* InGa2AlO6 in Pna21: the study of doping limits (r2SCAN, against HSE06's band edges) n-type doping limit (E_CBM − E_F) -0.47 eV
* lithium praseodymium oxide LiPrO₂ in P2₁/c: the study of doping limits (r2SCAN, against HSE06's band edges) n-type doping limit (E_CBM − E_F) 0.23 eV
* potassium tin arsenide KSnAs in P6₃mc: the study of doping limits (r2SCAN, against HSE06's band edges) n-type doping limit (E_CBM − E_F) -0.38 eV, p-type Fermi level limit above E_v -0.95 eV